Computed values

Compound	Symmetry	System	Theory	Remark	Result
Fe4ZrP2	P4_2/mnm	isolated Pd impurity	DFT-r2SCAN	it replaces Fe	enthalpy of dissolution per solute atom at saturation 0.46 eV; ΔV 5.2 Å³ per solute atom; impurity magnetic moment 0.2 Bohr magnetons
Bi5HfLa3	P6_3/mcm	isolated In impurity	r2SCAN+rVV10	it replaces Bi	enthalpy of dissolution per solute atom at saturation 0.67 eV; ΔV -2.6 Å³ per solute atom